When cubic intermetallic TaCoNiAl (F-43m) is calculated with DFT-r2SCAN, the unit cell volume (16 atoms) is 209.9 Å³. When monoclinic bismuth dioxide (C2/c) is calculated with r2SCAN+D3, the unit cell volume (24 atoms) is 336.7 Å³ and the volume per atom is 14.03 Å³.